r2SCAN meta-GGA gives Ba3Si3F2 (Cmcm) a total magnetic moment per atom of 0.00 μB per atom. r2SCAN meta-GGA gives Cs2LiInF6 (R-3m) a calculated bandgap of 6.44 eV. rigid-ion Morse (force field) predicts that rhombohedral ScAl$_3$O$_6$ (No. 146) has a G$_H$ of 111.8 GPa, a VRH Young's modulus of 291.7 GPa, an elastic constant C$_{11}$ of 442.0 GPa, an elastic constant C$_{12}$ of 183.1 GPa, an elastic constant C$_{13}$ of 145.0 GPa and an elastic constant C$_{33}$ of 413.8 GPa. DFT (PBE) gives hexagonal Gd$_2$CS (No. 194) a ρ$_{calc}$ of 7.45 g/cm^3, an energy above the convex hull of competing phases of 36 meV per atom, a cohesive energy (E$_{coh}$) of 5.77 eV/atom and a DOS at the Fermi level of 0.05 per eV per atom.